Cs2Ru8Ir4Al7Ge3Si2 in I4/mmm
functional: r²SCAN
magnetic moment: 0.00 μB per atom

Mn3Ni2RhP3 in Amm2
functional: r²SCAN
magnetic moment: 0.00 μB per atom